Nb-Pd-Al compound NbPd2Al [P4/mmm] by HSE → volume of the conventional unit cell (4 atoms) 60.00 Å³
iridium palladium platinum hydride (Ir3Pd3Pt4H2) [P-4m2] by GGA-PBEsol → unit cell volume (Z = 1) 152.6 Å³, volume per atom 12.72 Å³
NbRh2 [Cmcm] by GGA-PBEsol → unit-cell volume (Z = 4) 176.5 Å³, volume per atom 14.71 Å³
α-quartz GeO2 by rigid-ion Morse (force field) → volume of the conventional unit cell (Z = 3) 149.6 Å³, volume per atom 16.62 Å³
Ru-Sn compound Ru3Sn7 [Im-3m] by SCAN → volume of the unit cell (Z = 4) 818.0 Å³
cesium silver antimonide (CsAg2Sb) [R-3m] by r²SCAN+rVV10 → unit cell volume (hexagonal axes) 392.9 Å³, number of atoms in the cell 12
MgAg5 [P-62m] by r²SCAN → volume of the conventional unit cell 104.5 Å³, number of atoms in the cell 6, volume per atom 17.41 Å³
Fr2SbIBr4 [I4mm] by MS0 → unit-cell volume (Z = 2) 733.7 Å³
Pt-Au compound PtAu2 [P-3m1] by r²SCAN → unit cell volume (Z = 1) 49.98 Å³, volume per atom 16.66 Å³
potassium copper oxide (K2Cu3O6) [C2/m] by r²SCAN → unit cell volume 335.5 Å³, number of atoms in the cell 22
ordered Mg0.5Zn0.5S0.75Se0.25 [Cmm2] by GGA-PBEsol → cell volume V 346.4 Å³, number of atoms in the cell 16
Ti-Ru compound TiRu [Cmmm] by GGA-PBEsol → unit cell volume (Z = 2) 57.25 Å³
Mg2OsAg [Fm-3m] by r²SCAN → cell volume V (16 atoms) 256.3 Å³, volume per atom 16.02 Å³
NbMoSe2Te2 [P3m1] by PBE+D3(BJ) → conventional cell volume 136.1 Å³, number of formula units Z 1, volume per atom 22.68 Å³
ordered PbSi1.5Ge0.5C2 [I-4m2] by HSE → cell volume V 299.9 Å³, number of atoms in the cell 20
sodium beryllium boride (NaBeB6) [R-3m] by GGA-PBE → unit cell volume (hexagonal axes) 429.6 Å³, number of formula units Z 6